Computed values

DFT-r2SCAN predicts that tantalum gallium carbide (Ta₄Ga₂C) in Pbam, #55 has a distance between the nearest tantalum and carbon atoms of 2.16 angstrom and a Ga–Ga nearest-neighbor distance of 2.70 angstrom. DFT-r2SCAN gives SrMg4AgIn2 in R-3m a distance between the nearest magnesium and silver atoms of 2.66 angstrom, a distance between the nearest magnesium and indium atoms of 2.84 angstrom and a distance between the nearest strontium and magnesium atoms of 3.51 angstrom. DFT-r2SCAN predicts that intermetallic Cu₄AuZn₄ in I4/mmm, #139 has a Cu–Cu nearest-neighbor distance of 2.55 angstrom, a distance between the nearest copper and zinc atoms of 2.62 angstrom and a distance between the nearest gold and zinc atoms of 2.64 angstrom. DFT-r2SCAN gives titanium indium carbide (Ti₅In₂C₃) in R-3m, #166 a distance between the nearest titanium and carbon atoms of 2.08 angstrom and a distance between the nearest titanium and indium atoms of 3.02 angstrom. DFT-r2SCAN gives Rh2HfGa in I4/mmm a distance between the nearest rhodium and gallium atoms of 2.72 angstrom and a distance between the nearest rhodium and hafnium atoms of 2.72 angstrom. DFT-r2SCAN predicts that calcium iridium copper silicide (Ca₂Ir₃CuSi₄) in P-4m2, #115 has a distance between the nearest copper and silicon atoms of 2.41 angstrom, a distance between the nearest iridium and silicon atoms of 2.41 angstrom and a distance between the nearest calcium and iridium atoms of 3.13 angstrom. DFT-r2SCAN predicts that EuHfSi₂O₇ in C2, #5 has a distance between the nearest silicon and oxygen atoms of 1.61 angstrom, a distance between the nearest hafnium and oxygen atoms of 2.05 angstrom and a distance between the nearest europium and oxygen atoms of 2.38 angstrom. DFT-r2SCAN gives La6Ru2Ge in C2/c a distance between the nearest lanthanum and ruthenium atoms of 2.70 angstrom and a distance between the nearest lanthanum and germanium atoms of 3.09 angstrom. DFT-r2SCAN gives intermetallic Y₂Cu₅Zn₅ in Pmmm, #47 a distance between the nearest copper and zinc atoms of 2.51 angstrom, a Cu–Cu nearest-neighbor distance of 2.52 angstrom and a distance between the nearest yttrium and copper atoms of 2.93 angstrom. r²SCAN+U gives SrFeO3 in C2221 a distance between the nearest iron and oxygen atoms of 1.84 angstrom and a distance between the nearest strontium and oxygen atoms of 2.60 angstrom. DFT-r2SCAN predicts that Mg2CdO3 in Cc has a distance between the nearest magnesium and oxygen atoms of 1.96 angstrom and a distance between the nearest cadmium and oxygen atoms of 2.19 angstrom. DFT-r2SCAN predicts that intermetallic ErRuGa₃ in Pm-3m, #221 has a distance between the nearest ruthenium and gallium atoms of 2.64 angstrom, a Ga–Ga nearest-neighbor distance of 2.68 angstrom and a distance between the nearest erbium and gallium atoms of 2.92 angstrom.